formula; symmetry; functional; volume of the conventional unit cell (Z = 2) [Å³]; volume per atom [Å³]
AgCuIn2Se2Te2; C2, No. 5; PBEsol; 453.7; 28.35